Within r²SCAN+rVV10, Sc$_{5}$SbTe$_{4}$ in No. 71 is found to have a free-carrier plasma energy without interband screening of 4.57 eV, a lowest unscreened intraband plasma energy over electric-field directions of 4.44 eV, a lowest bulk plasmon energy of 16.92 eV, a solar absorptance α$_{s}$ (opaque) of 56 %, a light transmittance τ$_{v}$ of a 10 nm layer of 58 % and a hyperbolic bandwidth of 0.00 eV.
Within r2SCAN, RhWP$_{2}$ in No. 194 is found to have a free-carrier plasma energy without interband screening of 4.35 eV, a lowest unscreened intraband plasma energy over electric-field directions of 3.98 eV, a lowest bulk plasmon energy of 22.38 eV, an interband transition threshold of 0.72 eV, a solar absorptance α$_{s}$ (opaque) of 50 % and a light transmittance τ$_{v}$ of a 10 nm layer of 23 %.
BiCaO$_{3}$ in No. 62 was studied in r2SCAN, where its free-carrier plasma energy without interband screening equals 1.76 eV, its lowest unscreened intraband plasma energy over electric-field directions equals 0.49 eV, its lowest bulk plasmon energy equals 1.21 eV, its photon-energy span of the clear window above the plasmon equals 0.11 eV, its solar absorptance α$_{s}$ (opaque) equals 75 % and its light transmittance τ$_{v}$ of a 10 nm layer equals 73 %.
FeCo6Ge in P-6m2 was studied in r2SCAN, where its free-carrier plasma energy without interband screening equals 4.57 eV, its lowest unscreened intraband plasma energy over electric-field directions equals 4.27 eV, its quasi-static Q$_{LSPR}$ (−ε$_{1}$/ε$_{2}$) at 633 nm equals 0.26, its solar absorptance α$_{s}$ (opaque) equals 33 %, its light transmittance τ$_{v}$ of a 10 nm layer equals 16 % and its average imaginary part of the interband relative permittivity (800–2500 nm) equals 53.
NaSi$_{6}$ in No. 63 was studied in r2SCAN, where its free-carrier plasma energy without interband screening equals 3.99 eV, its lowest unscreened intraband plasma energy over electric-field directions equals 2.07 eV, its lowest bulk plasmon energy equals 1.82 eV, its photon-energy span of the clear window above the plasmon equals 0.00 eV, its solar absorptance α$_{s}$ (opaque) equals 56 % and its light transmittance τ$_{v}$ of a 10 nm layer equals 50 %.
Within r2SCAN, In$_{2}$Pd$_{2}$Sc in No. 166 is found to have a free-carrier plasma energy without interband screening of 4.40 eV, a lowest unscreened intraband plasma energy over electric-field directions of 3.77 eV, a lowest bulk plasmon energy of 11.58 eV, a quasi-static Q$_{LSPR}$ (−ε$_{1}$/ε$_{2}$) at 633 nm of 0.17, a solar absorptance α$_{s}$ (opaque) of 42 % and a light transmittance τ$_{v}$ of a 10 nm layer of 29 %.
Ti$_{2}$As in No. 62 was studied in r2SCAN, where its free-carrier plasma energy without interband screening equals 2.78 eV, its lowest unscreened intraband plasma energy over electric-field directions equals 2.38 eV, its lowest bulk plasmon energy equals 19.24 eV, its solar absorptance α$_{s}$ (opaque) equals 45 %, its light transmittance τ$_{v}$ of a 10 nm layer equals 25 % and its hyperbolic bandwidth equals 0.00 eV.
Ag$_{6}$Ca$_{12}$Sr in No. 204 was studied in r2SCAN, where its free-carrier plasma energy without interband screening equals 2.84 eV, its lowest bulk plasmon energy equals 4.10 eV, its photon-energy span of the clear window above the plasmon equals 0.00 eV, its quasi-static Q$_{LSPR}$ (−ε$_{1}$/ε$_{2}$) at 633 nm equals 1.7, its solar absorptance α$_{s}$ (opaque) equals 26 % and its light transmittance τ$_{v}$ of a 10 nm layer equals 56 %.
InZn$_{4}$Au$_{3}$Sr$_{2}$ in No. 115 was studied in r2SCAN, where its free-carrier plasma energy without interband screening equals 5.14 eV, its lowest unscreened intraband plasma energy over electric-field directions equals 3.24 eV, its lowest bulk plasmon energy equals 9.89 eV, its quasi-static Q$_{LSPR}$ (−ε$_{1}$/ε$_{2}$) at 633 nm equals 1.0, its solar absorptance α$_{s}$ (opaque) equals 28 % and its light transmittance τ$_{v}$ of a 10 nm layer equals 30 %.
Y$_{6}$AsTe$_{3}$S$_{2}$ in No. 12 was studied in r²SCAN+rVV10, where its free-carrier plasma energy without interband screening equals 3.01 eV, its lowest unscreened intraband plasma energy over electric-field directions equals 1.94 eV, its lowest bulk plasmon energy equals 16.52 eV, its quasi-static Q$_{LSPR}$ (−ε$_{1}$/ε$_{2}$) at 633 nm equals 0.07, its solar absorptance α$_{s}$ (opaque) equals 52 % and its light transmittance τ$_{v}$ of a 10 nm layer equals 49 %.
Zn$_{5}$Ag$_{6}$Mg in No. 65 was studied in r2SCAN, where its free-carrier plasma energy without interband screening equals 8.34 eV, its lowest unscreened intraband plasma energy over electric-field directions equals 8.11 eV, its quasi-static Q$_{LSPR}$ (−ε$_{1}$/ε$_{2}$) at 633 nm equals 3.0, its solar absorptance α$_{s}$ (opaque) equals 18 %, its light transmittance τ$_{v}$ of a 10 nm layer equals 43 % and its hyperbolic bandwidth equals 0.00 eV.
RhU2C2 in No. 139 was studied in r2SCAN, where its free-carrier plasma energy without interband screening equals 2.74 eV, its lowest unscreened intraband plasma energy over electric-field directions equals 1.69 eV, its lowest bulk plasmon energy equals 16.56 eV, its solar absorptance α$_{s}$ (opaque) equals 45 %, its light transmittance τ$_{v}$ of a 10 nm layer equals 23 % and its hyperbolic bandwidth equals 0.00 eV.
Pd$_{5}$Ti$_{2}$ in No. 15 was studied in r2SCAN, where its free-carrier plasma energy without interband screening equals 2.60 eV, its lowest unscreened intraband plasma energy over electric-field directions equals 2.35 eV, its lowest bulk plasmon energy equals 9.47 eV, its solar absorptance α$_{s}$ (opaque) equals 41 %, its light transmittance τ$_{v}$ of a 10 nm layer equals 18 % and its hyperbolic bandwidth equals 0.00 eV.
Ca2MgNi3As4 in P-4m2 was studied in r2SCAN, where its free-carrier plasma energy without interband screening equals 3.47 eV, its lowest unscreened intraband plasma energy over electric-field directions equals 2.30 eV, its lowest bulk plasmon energy equals 16.35 eV, its solar absorptance α$_{s}$ (opaque) equals 49 %, its light transmittance τ$_{v}$ of a 10 nm layer equals 55 % and its hyperbolic bandwidth equals 0.00 eV.
Within r2SCAN, BaSrCu2Ge2 in P-3m1 is found to have a free-carrier plasma energy without interband screening of 4.48 eV, a lowest unscreened intraband plasma energy over electric-field directions of 1.42 eV, a lowest bulk plasmon energy of 2.98 eV, a photon-energy span of the clear window above the plasmon of 0.00 eV, a quasi-static Q$_{LSPR}$ (−ε$_{1}$/ε$_{2}$) at 633 nm of 0.35 and a solar absorptance α$_{s}$ (opaque) of 44 %.
LaPt4Al in Cmmm was studied in r2SCAN, where its free-carrier plasma energy without interband screening equals 4.41 eV, its lowest unscreened intraband plasma energy over electric-field directions equals 4.30 eV, its quasi-static Q$_{LSPR}$ (−ε$_{1}$/ε$_{2}$) at 633 nm equals 0.20, its solar absorptance α$_{s}$ (opaque) equals 38 %, its light transmittance τ$_{v}$ of a 10 nm layer equals 23 % and its hyperbolic bandwidth equals 0.00 eV.
Within r2SCAN, RhTi$_{6}$P$_{2}$ in No. 189 is found to have a free-carrier plasma energy without interband screening of 3.20 eV, a lowest unscreened intraband plasma energy over electric-field directions of 2.37 eV, a lowest bulk plasmon energy of 9.62 eV, a quasi-static Q$_{LSPR}$ (−ε$_{1}$/ε$_{2}$) at 633 nm of 0.15, a solar absorptance α$_{s}$ (opaque) of 40 % and a light transmittance τ$_{v}$ of a 10 nm layer of 22 %.
ZnCu$_{2}$Ir in No. 119 was studied in r2SCAN, where its free-carrier plasma energy without interband screening equals 5.50 eV, its lowest unscreened intraband plasma energy over electric-field directions equals 5.39 eV, its lowest bulk plasmon energy equals 15.99 eV, its quasi-static Q$_{LSPR}$ (−ε$_{1}$/ε$_{2}$) at 633 nm equals 0.25, its solar absorptance α$_{s}$ (opaque) equals 38 % and its light transmittance τ$_{v}$ of a 10 nm layer equals 24 %.
AuCu$_{4}$Dy in No. 216 was studied in r2SCAN, where its free-carrier plasma energy without interband screening equals 3.54 eV, its lowest bulk plasmon energy equals 10.24 eV, its solar absorptance α$_{s}$ (opaque) equals 38 %, its light transmittance τ$_{v}$ of a 10 nm layer equals 24 % and its average imaginary part of the interband relative permittivity (800–2500 nm) equals 38.
SnHf$_{4}$Te$_{5}$ in No. 12 was studied in r²SCAN+rVV10, where its free-carrier plasma energy without interband screening equals 3.21 eV, its lowest unscreened intraband plasma energy over electric-field directions equals 1.98 eV, its lowest bulk plasmon energy equals 17.58 eV, its solar absorptance α$_{s}$ (opaque) equals 57 %, its light transmittance τ$_{v}$ of a 10 nm layer equals 38 % and its hyperbolic bandwidth equals 0.18 eV.
MnP-type MoAs in Pnma was studied in r2SCAN, where its free-carrier plasma energy without interband screening equals 3.07 eV, its lowest unscreened intraband plasma energy over electric-field directions equals 2.44 eV, its lowest bulk plasmon energy equals 22.40 eV, its solar absorptance α$_{s}$ (opaque) equals 46 %, its light transmittance τ$_{v}$ of a 10 nm layer equals 27 % and its hyperbolic bandwidth equals 0.00 eV.
Within r2SCAN, InSc$_{2}$B$_{2}$ in No. 65 is found to have a free-carrier plasma energy without interband screening of 4.17 eV, a lowest unscreened intraband plasma energy over electric-field directions of 3.41 eV, a lowest bulk plasmon energy of 16.17 eV, a solar absorptance α$_{s}$ (opaque) of 49 %, a light transmittance τ$_{v}$ of a 10 nm layer of 34 % and a hyperbolic bandwidth of 0.00 eV.
Within r2SCAN, GaPtIrTi in No. 119 is found to have a free-carrier plasma energy without interband screening of 2.28 eV, a lowest unscreened intraband plasma energy over electric-field directions of 1.58 eV, a lowest bulk plasmon energy of 14.06 eV, a solar absorptance α$_{s}$ (opaque) of 45 %, a light transmittance τ$_{v}$ of a 10 nm layer of 17 % and a hyperbolic bandwidth of 0.00 eV.
Within r2SCAN, LaOs2 in P63/mmc is found to have a free-carrier plasma energy without interband screening of 3.76 eV, a lowest unscreened intraband plasma energy over electric-field directions of 3.30 eV, a lowest bulk plasmon energy of 14.40 eV, a quasi-static Q$_{LSPR}$ (−ε$_{1}$/ε$_{2}$) at 633 nm of 0.15, a solar absorptance α$_{s}$ (opaque) of 36 % and a light transmittance τ$_{v}$ of a 10 nm layer of 15 %.